r²SCAN predicts that tetragonal Ta<sub>5</sub>Ga<sub>2</sub>Si in I4/mcm, #140 has an optical dielectric constant (real part, 633 nm) of 3.0 and an optical dielectric constant (imaginary part, 633 nm) of 19.
r²SCAN gives tetragonal Rb in I4<sub>1</sub>/amd, #141 an optical dielectric constant (real part, 633 nm) of -2.4 and an optical dielectric constant (imaginary part, 633 nm) of 0.42.
r²SCAN predicts that ScHfFeRu in F-43m has an optical dielectric constant (real part, 633 nm) of 5.3 and an optical dielectric constant (imaginary part, 633 nm) of 21.
r²SCAN predicts that Mg6AuIn in P-6m2 has an optical dielectric constant (real part, 633 nm) of -23 and an optical dielectric constant (imaginary part, 633 nm) of 20.